amorphous B46Si31Zr23 oxide was studied in r2SCAN+rVV10 (remark: a learned potential made the glass), where its density equals 2.887 g/cm³, its Young's modulus equals 66.106 GPa, its mean coordination of the cations equals 4.024, its mean bond length equals 1.697 Å and its formation energy equals -2.916 eV/atom.

MoVHf₃C₅ in Cm was studied in r²SCAN, where its density equals 10.90 g/cm³, its mean distance to the nearest neighbour equals 2.188 Å, its lattice constant a equals 10.01 Å, its lattice constant b equals 4.507 Å, its lattice constant c equals 7.084 Å and its β of the conventional cell equals 134.9 °.

Within r²SCAN, PtY₆O₁₂ in R3̄ is found to have a density of 5.95 g/cm³.

K3RbMg4Bi4 in I4mm was studied in HSE06, where its density equals 4.570 g/cm³, its mean distance to the nearest neighbour equals 3.227 Å, its lattice constant a equals 6.953 Å, its lattice constant c equals 17.08 Å, its mean distance from Rb to its 9 nearest neighbours equals 3.816 Å and its mean distance from K to its 9 nearest neighbours equals 3.774 Å.

Within r2SCAN+D3(BJ), MoSnNb₂Se₈ in Pmm2 is found to have a density of 6.239 g/cm³, a mean distance to the nearest neighbour of 2.587 Å, a lattice constant a of 3.455 Å, a lattice constant b of 12.75 Å, a lattice constant c of 6.237 Å and a mean distance from the Sn site to its 6 nearest neighbours of 2.728 Å.

Be₄Ti₃C₅ in R3̄m was studied in r²SCAN, where its density equals 3.91 g/cm³, its energy above competing phases equals 11 meV/atom, its cohesive energy equals 6.22 eV/atom and its states at Fermi level equals 0.09 per eV per atom.

Nb₂Be₃N₄ in P3̄m1 was studied in r²SCAN, where its density equals 5.76 g/cm³, its energy above competing phases equals 24 meV/atom, its cohesive energy equals 6.06 eV/atom and its states at Fermi level equals 0.05 per eV per atom.

Within r2SCAN+U, CuNi2O3 in C2/m is found to have a density of 6.74 g/cm³ and an energy above competing phases of 31 meV/atom.